DFT results

DFT (PBE) run on Na5Mn6As6 (Cmm2) finished: volume of the conventional unit cell (Z = 2) = 702.4 Å³
DFT (PBEsol) run on ZnGa4As4S (R3m) finished: volume of the conventional unit cell (hexagonal axes, Z = 3) = 661.2 Å³